a-In0.1429Ga0.1429Zn0.1429O0.5714, point defect Re_In, ⟨…⟩ over sites
functional: HSE
remark: this method missed its lab check; a learned potential made the glass; only 1 of 6 sites gave a value
vertical charge transition level above the VBM, charge -1 to 0: 1.95 eV
vertical CTL (-1 → 0) depth from the CBM: 0.75 eV

Hf₁₈.₁₈Si₁₈.₁₈O₄₅.₄₅N₁₈.₁₈ glass, Hf antisite on the Si site (HfSi), arithmetic mean over sites
functional: HSE
remark: this method missed its lab check in oxides; a learned potential made the glass; only 3 of 6 sites gave a value
vertical charge transition level above the VBM, charge +1 to 0: 1.89 eV
vertical CTL (+1 → 0) depth from the CBM: 2.52 eV
vertical charge transition level above the VBM, charge -1 to 0: 2.38 eV
vertical CTL (-1 → 0) depth from the CBM: 2.14 eV